compound	symmetry	case	theory	remark	result
Li2CeCmMo4O16	P-4, No. 81	-	r²SCAN+U	-	distance to the next valence band of its spin 2.13 eV; distance to the valence top of the other spin 2.78 eV
TcAg6Br12	R-3, No. 148	-	HSE06	-	theoretical band gap 0.15 eV
Si42.86N57.14 glass (at.%)	-	Cl(N) center, mean across sites, Fermi energy at the valence band edge, with molecular Cl2 and molecular N2 as reference states	HSE06	this method failed its lab check in oxides; a learned potential made the glass; a lower structure may be missing	formation energy (charge +2) 0.31 eV; formation energy (charge +1) 2.40 eV; formation energy (charge 0) 3.41 eV
Bi2YLi3Se6	C2/m, No. 12	-	r²SCAN shifted to the HSE06 gap	-	refractive index at long wavelengths 3.03; electronic permittivity 9.18; refractive index at 589 nm 3.48; birefringence at long wavelengths 0.150; birefringence at 589 nm 0.250; onset of direct absorption at 1 per μm 2.69 eV
NaLuSe2	R-3m	(10-10) surface, 10.4 Å film	r2SCAN	-	mean distance to the nearest neighbour 2.714 Å; distance between the film's outermost nuclei 9.411 Å; shortest distance between two atoms 2.559 Å
Al7Cu16Dy6	Fm-3m, No. 225	-	r2SCAN	metallic, and in good metals electrons carry most of the heat	bulk over shear modulus 1.72; longitudinal sound speed 4.84 km/s; transverse sound speed 2.77 km/s; mean sound speed 3.08 km/s; Debye temperature 365 K; minimum lattice thermal conductivity 0.92 W/(m K)
PtLa2BaO5	P4/mbm, No. 127	Va(La) center, in the growth regime where the defect forms most readily	r²SCAN with HSE06 band edges	further charges may be stable	formation energy with Fermi level at valence band top (charge -2) 3.70 eV; formation energy with Fermi level at valence band top (charge -3) 4.53 eV
GaIr2Hf	Fmmm, No. 69	-	HSE06	-	theoretical band gap 0.00 eV